Computed values

Ba2 O10 P2 U1 in C2/m / HISS / cell volume V: 469.9 Å³ / number of atoms in the cell: 30
Hf-Ru-Ga compound HfRuGa5 in P4/mmm / r2SCAN+rVV10 / cell volume V (7 atoms): 115.6 Å³
B3 aluminum antimonide / PET-MAD-S 1.6+D3(BJ) (machine-learned potential) / cell volume V (Z = 4): 232.9 Å³
La-Sc-Ni-Sn compound LaScNi2Sn2 in P-3m1 / PET-OMAD-S (machine-learned potential) / cell volume V: 121.8 Å³ / number of formula units Z: 1
magnesium polonide in P63mc / r²SCAN / cell volume V: 147.6 Å³ / number of atoms in the cell: 4
barium magnesium bismuth hydride BaMgBiH in P3m1 / r2SCAN-L / cell volume V: 106.5 Å³ / number of formula units Z: 1
RbSb(SO4)F2 in Pna21 / r²SCAN / cell volume V: 581.0 Å³ / number of atoms in the cell: 36 / volume per atom: 16.14 Å³
Al2 K2 Na1 O46 Si14 V8 Y1 in P1 / r2SCAN+U+rVV10 / cell volume V (74 atoms): 1327 Å³